Q: What does DFT (r2SCAN) give for hexagonal Ir6FeNb (space group P-6m2, hexagonal) (remark: not the ground state)?
A: The ρ is 18.80 g/cm³, the average distance from each atom to its closest neighbor is 2.696 angstrom, the cell parameter a is 5.499 angstrom, the cell parameter along the c axis is 4.391 angstrom, the mean Nb–neighbor distance (12 nearest neighbors) is 2.740 angstrom and the mean Fe–neighbor distance (12 nearest neighbors) is 2.721 angstrom.

Task: estimate the r²SCAN+rVV10 result for Nb5Te (space group P2/m) (no spin).
Answer: ρ 8.92 g/cm³, cohesion energy 6.18 eV/atom and DOS at E_F 0.56 per eV per atom